Computed values

Formula, Symmetry, Theory, Result
Co3TiSc2, Cmmm, r2SCAN meta-GGA, imaginary part of the interband dielectric function at 3 eV 18; imaginary part of the interband dielectric function at 5 eV 9.4
Pd2PtAg6, C2/m, r2SCAN meta-GGA, imaginary part of the interband dielectric function at 0.5 eV 87; imaginary part of the interband dielectric function at 0.75 eV 34; imaginary part of the interband dielectric function at 1 eV 19; imaginary part of the interband dielectric function at 1.25 eV 16; imaginary part of the interband dielectric function at 1.5 eV 16; imaginary part of the interband dielectric function at 2 eV 15
Rh9Sc2Y, R-3m, r2SCAN meta-GGA, imaginary part of the interband dielectric function at 0.5 eV 92; imaginary part of the interband dielectric function at 0.75 eV 79; imaginary part of the interband dielectric function at 1 eV 67; imaginary part of the interband dielectric function at 1.25 eV 52; imaginary part of the interband dielectric function at 1.5 eV 42; imaginary part of the interband dielectric function at 2 eV 27
Ag4Mg2ScLa, R-3m, r2SCAN meta-GGA, imaginary part of the interband dielectric function at 3 eV 5.4; imaginary part of the interband dielectric function at 5 eV 7.0
Al3Au3Sr, P21/m, r2SCAN meta-GGA, imaginary part of the interband dielectric function at 3 eV 11; imaginary part of the interband dielectric function at 5 eV 4.6
Sr3Rh7Zn2, R-3m, r2SCAN meta-GGA, imaginary part of the interband dielectric function at 3 eV 9.2; imaginary part of the interband dielectric function at 5 eV 5.2
Al3MnSc2, P63/mmc, r2SCAN meta-GGA, imaginary part of the interband dielectric function at 0.5 eV 53; imaginary part of the interband dielectric function at 0.75 eV 47; imaginary part of the interband dielectric function at 1 eV 34; imaginary part of the interband dielectric function at 1.25 eV 28; imaginary part of the interband dielectric function at 1.5 eV 26; imaginary part of the interband dielectric function at 2 eV 20
Cu2PtAl, F-43m, r2SCAN meta-GGA, imaginary part of the interband dielectric function at 0.5 eV 60; imaginary part of the interband dielectric function at 0.75 eV 25; imaginary part of the interband dielectric function at 1 eV 9.0; imaginary part of the interband dielectric function at 1.25 eV 4.7; imaginary part of the interband dielectric function at 1.5 eV 2.6; imaginary part of the interband dielectric function at 2 eV 4.8